formula & symmetry & system & functional & remark & result \\
\hline
crystalline Hf3ZrC4 on amorphous ZrO2 with 2 O/nm² between them & - & - & r2SCAN with HSE06 band edges & a learned potential made the glass; doubtful & p-type barrier height 4.32 eV \\
Ta6NiSn2 & P-62m & - & r²SCAN & - & zz component of the Ni electric-field-gradient tensor in its principal axis system -4.31 ×10²¹ V/m²; EFG asymmetry parameter η at the Ni site 0.00; magnitude of CQ(Ni) 16.9 MHz; highest ν_NQR(Ni) 8.45 MHz; zz component of the Sn electric-field-gradient tensor in its principal axis system 9.96 ×10²¹ V/m²; EFG asymmetry parameter η at the Sn site 0.00 \\
RbAc₂NpO₆(O₂) & #10 & - & r²SCAN & - & energy separation between the two highest valence bands 0.55 eV \\
PbIn2S4 & Pnma & - & AMSET (on r2SCAN's bands) & - & electron drift mobility in the photodiode 11.1 cm2/V·s; hole mobility in the photodiode 4.6 cm2/V·s \\
CeRu₃Si₂ & #191 & - & r²SCAN & - & mean Ce Bader volume 19.6 Å³; mean Ru Bader volume 18.4 Å³; mean Si Bader volume 11.4 Å³ \\
NaLaAuSb & #216 & same cell size and shape as NaLaAuBi & PBEsol & - & min. optical phonon freq. at Γ (imag. as negative) 48.22 cm⁻¹ \\
P6₃/mmc Ta₄AlC₃ (0001) grown on P6₃/mmc WS₂ (0001), coincidence cell 2 & - & - & r2SCAN+rVV10 & this method failed a lab check: work of separation & interfacial work of separation 1.38 J/m^2 \\
SrYPuO₆ & #163 & - & r2SCAN shifted to the HSE06 gap & - & ordinary refractive index at 589 nm 2.21; refractive index for 589 nm light polarised parallel to the c-axis 2.03 \\
CeRuCr & #74 & - & PET-OMat-S (machine-learned potential) & not the ground state & shear modulus (VRH average) 18.77 GPa; Young's modulus E in the Hill approximation 53.64 GPa; ν_VRH 0.429; longitudinal sound velocity vl (polycrystalline) 3.993 km s⁻¹; polycrystalline shear wave velocity 1.412 km s⁻¹; Debye temperature from elastic constants 184.9 K \\
Cs₂LiAgF₆ & #164 & - & r²SCAN & - & energy above hull (E_hull) 19 meV per atom; cohesive energy per atom 3.47 eV/atom; ρ 4.60 g/cm³ \\
CsTbCdTe₃ & #63 & - & r2SCAN+rVV10 & - & bulk/shear modulus ratio 1.51; vl 2.65 km s⁻¹; shear sound velocity 1.57 km s⁻¹; average sound velocity 1.74 km s⁻¹; Debye characteristic temperature 155 K; κL,min 0.29 W/mK \\
Co16Ni13 & I-43m & - & r²SCAN & - & shear modulus μ 62.5 GPa; Young modulus 171 GPa; Poisson coefficient 0.36; ρ 9.02 g/cm³; inverse volume compressibility 210 GPa; universal anisotropic index 0.65 \\
Te₂Se & #160 & - & r2SCAN+rVV10 and r2SCAN & - & longitudinal piezoelectric e constant maximised over direction 0.95 C/m²; maximum longitudinal piezoelectric strain constant 27.2 pC/N; maximum shear piezoelectric response d_shear 53.5 pC/N; absolute value of the hydrostatic piezoelectric charge coefficient 13.2 pC/N; piezoelectric voltage constant g33 maximized over crystal orientation 119 mV m/N; highest thickness coupling coefficient k_t² 5.2 % \\
CsLaAs & #44 & - & r²SCAN & - & ρ 5.252 g/cm³; average distance from each atom to its closest neighbor 3.135 angstrom; length of lattice vector a 4.505 angstrom; unit cell dimension b 5.856 angstrom; c-axis length 16.62 angstrom; Cs-site bond distance averaged over the first neighbor shell 3.834 angstrom \\
MnAl₂SeS₃ & #1 & - & r²SCAN & - & vibrational Helmholtz energy A_vib at 50 K 45 meV per atom; vibrational Helmholtz energy A_vib at 100 K 43 meV per atom; vibrational Helmholtz energy A_vib at 200 K 28 meV per atom; vibrational Helmholtz energy A_vib at 298 K 5 meV per atom; vibrational Helmholtz energy A_vib at 600 K -108 meV per atom; vibrational Helmholtz energy A_vib at 1000 K -315 meV per atom \\
K₂PdF₄ & #12 & - & rev-vdW-DF2 & - & E_form -2.27 eV/atom \\
La₂O₂(O₂) & #12 & (201) face, top layer O, then La & r²SCAN & - & outward relaxation of surface O atoms relative to the slab center -0.19 angstrom \\
CrMnIrGa & F-43m & - & r²SCAN & - & L* 76; CIELAB a* (+ red, − green) 1; b* 9; chroma C* 9 \\
Y₃Ni₂In₃ & #189 & (112̄0) face, spin-restricted & r²SCAN & - & surface energy per unit area 1.25 J/m^2 \\
epsilon-Mg₂(PO₄)(OH) & - & - & r²SCAN & - & magnesium phonon band centre 328 cm⁻¹; hydrogen phonon band centre 1683 cm⁻¹; phosphorus phonon band centre 659 cm⁻¹; oxygen phonon band centre 502 cm⁻¹ \\
Tl₂PuO₄ & #12 & - & r²SCAN & - & volume per atom 18.6 Å³ per atom \\
AgNpO₂(SeO₃) & #2 & - & r²SCAN & - & ΔE to next VB (same spin) 0.00 eV; energy spacing ΔE between the α- and β-spin valence-band tops 0.64 eV \\
Nb₂WAl & #123 & - & PET-MAD-S 1.6 (machine-learned potential) & - & shear modulus (VRH average) 68.29 GPa; Young's modulus E in the Hill approximation 179.7 GPa; c11 252.5 GPa; c12 117.3 GPa; c13 127.2 GPa; c33 218.1 GPa \\
Ti₅Al₄ & #193 & - & EAM (force field) & - & volume per atom 18.1 Å³ per atom \\